Fm-3m Pt(110) on Cmmm Ta5B6(010), fit 3; r²SCAN+rVV10; shortest distance across: 1.95 Å